[GFN1-xTB (tight binding)] Al4P2AsSb (space group #25): unit-cell volume = 177.6 Å³, number of formula units Z = 1
[r2SCAN+rVV10] Pa2TeCl8 (space group #12): unit-cell volume (22 atoms) = 759.9 Å³
[rev-vdW-DF2] GaBrCl2 (space group #12): unit-cell volume (16 atoms) = 472.2 Å³, volume per atom = 29.51 Å³
[hybrid DFT (HSE06)] Ga5N2As3 (space group #160): unit-cell volume (hexagonal axes, Z = 3) = 539.6 Å³